Ta2CrSe4 in C2/m, No. 12
functional: DFT-r2SCAN
elastic constant (C11): 144 GPa
elastic constant (C12): 42.5 GPa
elastic constant (C13): 34.7 GPa
elastic constant (C22): 162 GPa
elastic constant (C23): 59.7 GPa
elastic constant (C33): 170 GPa

Ni4MgGd in F-43m, No. 216
functional: DFT-r2SCAN
magnetisation: 0.88 T
spin polarisation at Fermi level: 53 %

SbSF in Pnma, No. 62
functional: r2SCAN+rVV10
energy of formation: -1.22 eV per atom

HgLiNaGe in P21/m, No. 11, (010) face
functional: r2SCAN+rVV10
work function: 3.16 eV

PdKF3 in Pm-3m, No. 221
functional: DFT-r2SCAN
gap slope with pressure: -12.8 meV/GPa
calculated gap slope with log volume: 0.97 eV
log moment slope with log volume: 0.42
hydrostatic bulk modulus: 75.6 GPa

HfAg2Cs2S4 in C222, No. 21
functional: DD-RSH-CAM+SOC
calculated band gap: 3.92 eV

Hf4CoGe in I422
functional: DFT-r2SCAN
mean Bader basin volume (Hf): 18.0 Å³
mean Bader basin volume (Co): 18.5 Å³
mean Bader basin volume (Ge): 21.4 Å³

melt-quenched amorphous Al–Zr–O (30.8 at.% Al, 7.7 at.% Zr and 61.5 at.% O)
functional: r2SCAN+rVV10
remark: a learned potential made the glass
Cahill-Pohl minimum thermal conductivity at 300 K: 1.3 W/(m K)
Cahill-Pohl minimum thermal conductivity at high temperature: 1.7 W/(m K)
longitudinal speed of sound: 7.27 km/s
transverse speed of sound: 3.89 km/s